DFT results

crystal	symmetry	case	method	remark	result	lab value
WO3	P212121	-	r2SCAN+U	-	computed minimum direct band gap 3.49 eV	WO3 (P21/c): smallest direct gap = 3.5 eV (direct optical gap, photoelectrochemical)
YPd4Ga2	P42/mnm	-	r²SCAN	-	Re(ε) at 633 nm -7.6; imaginary part of the dielectric function at 633 nm 20	-
Al₈Mn₄Er(101) surface	I4/mmm	ErMn₂Al₂-terminated, with Al beneath and, on the other side, Al-terminated, with Al and Mn₂Al₂ beneath	r²SCAN	-	average surface energy 1.67 J/m2; mean tensile surface stress averaged over in-plane directions 0.1 N/m	-
TlRb₂TeSe	P2₁/m	-	r2SCAN+rVV10	-	wavelength at the reflectance minimum 670 nm; R at the reflectance dip 15 %	-
Be₂CuNa₂O₄	C2/m	-	r²SCAN	-	magnetic moment per atom 0.00 μ_B/atom	-
PtCaF₆	R3̄	mobile electrons	r2SCAN + SOC	The electrons are so heavy that they may hop rather than move in bands, which the calculation assumes	(PF/τ)_max (300 K) 20 ×10¹⁰ W/(m K² s); (PF/τ)_max (600 K) 19 ×10¹⁰ W/(m K² s); (PF/τ)_max (900 K) 15 ×10¹⁰ W/(m K² s)	-
C₁₂H₁₆ClN₅O₂S	P1̄	-	r2SCAN+rVV10	-	avg. Bader charge (C) 0.32 e; avg. Bader charge (H) 0.18 e; avg. Bader charge (O) -1.27 e; avg. Bader charge (N) -0.92 e; avg. Bader charge (S) 1.26 e; avg. Bader charge (Cl) -0.76 e	-
La₂O₃ glass	-	Bᵢ, site-averaged	HSE06	this method missed its lab check; a learned potential made the glass; only 1 of 4 sites gave a value	vertical transition level (+2 → +3) relative to the valence band maximum 2.40 eV; E_CBM − ε_vert(+2→+3) 2.52 eV	-
Ta₃B₂	P4/mbm	-	r²SCAN	-	ω_max 614 cm^-1; phonon band center 317 cm^-1; first-moment Debye temperature 609 K; largest gap in the phonon spectrum 249 cm^-1; vibrational energy at 0 K 59.0 meV/atom; cV(298 K) 0.177 kJ/(kg K)	-
CuIr₄La₂As₃	P4̄m2	Asᵢ⁰, 30-atom host supercell, chemical potentials taken from the elemental phases	MACE-MPA-0 (machine-learned potential)	-	defect formation energy 1.86 eV	-
CaPtO₃(010) on top of rhombohedral MoS₂(0001)	-	-	r2SCAN+rVV10	-	work per unit area to separate the interface into two free surfaces 0.71 J/m2; minimum distance across the interface d_min 2.81 Å; interfacial dipole energy -2.88 eV	-
1T-PtS₂	-	geometry from r2SCAN plus rVV10 nonlocal correlation	PBE0	it relaxed far from the starting structure	computed minimum direct band gap 2.26 eV	-
AgRbCs₂F₆	Fm3̄m	-	r2SCAN shifted to the HSE06 gap	-	refractive index in the long-wavelength limit 1.62; optical dielectric constant 2.62; index of refraction at 589 nm 1.67; Vd 12; photon energy hν at the 1 per micron onset of direct absorption 3.11 eV; computed offset of the absorption onset above the band gap 0.00 eV	-
CuYS₂	Pnma	F_S, growth environment most conducive to this defect, lattice site 4c (0.3, 0.25, 0.26)	r2SCAN with HSE06 band edges	further charges may be stable	defect formation energy of the +1 charge state for EF at the valence band edge 0.12 eV; defect formation energy of the -1 charge state for EF at the valence band edge 4.82 eV	-
Bi₂Rb₃SbTe₆	C2/m	-	r2SCAN shifted to the HSE06 gap + SOC	-	refractive index at 589 nm for light polarized along b 4.24; index of refraction at 589 nm almost perpendicular to the ab-plane 3.91; refractive index n at 5° from [100] (λ = 589 nm) 4.30	-
Fe₂EuP₂	I4/mmm	-	r²SCAN	-	one-dimensional r.m.s. amplitude of vibration of europium atoms at 298 K 0.089 Å; one-dimensional r.m.s. amplitude of vibration of iron atoms at 298 K 0.078 Å; one-dimensional r.m.s. amplitude of vibration of phosphorus atoms at 298 K 0.083 Å	-
SnCa₆Ge₂	Immm	119Sn Mössbauer spectroscopy	r²SCAN	-	average isomer shift relative to CaSnO₃ or SnO₂ 1.92 mm/s	-
ZnGa2O4	Imma	(001) surface, ending in half a plane of Ga2O4 over Ga	r²SCAN	-	occupied surface-state energy referenced to the valence band top 0.30 eV; average surface stress (fxx + fyy)/2 (positive in tension) 0.0 N/m	-
VYNO	P4/mmm	-	PET-OMat-S (machine-learned potential)	-	elastic Debye temperature θD 588.8 K	-
Mo₂NbTiS₈	P6̄m2	-	HSE06+D3(BJ)	-	enthalpy of formation -1.17 eV atom⁻¹	-
Tc₂MoSi(101) surface	P4₂/mmc	-	r²SCAN	-	surface energy 2.26 J/m2	-
brannerite-type V₂MgO₆	-	-	r²SCAN	-	main component Vzz of the EFG tensor at Mg -1.88 ×10²¹ V/m²; quadrupole asymmetry parameter for magnesium 0.78; magnitude of the Mg quadrupole coupling constant 9.06 MHz; highest nuclear quadrupole resonance frequency of magnesium 2.49 MHz; main component Vzz of the EFG tensor at V 5.59 ×10²¹ V/m²; quadrupole asymmetry parameter for vanadium 0.34	-
InRbCs₂P₂	Ibam	Sn_In	r2SCAN+rVV10 with HSE06 band edges	further charges may be stable	number of singly occupied orbitals in the +1 charge state 0.00; number of singly occupied orbitals in the 0 charge state 1	-
ZnNaKO₂	C2/c	-	HSE06	-	optical dielectric constant 2.90; refractive index 1.70; birefringence magnitude 0.103; R (below Eg) 0.068; electronic dipole polarizability 6.91 Å³ per formula unit	-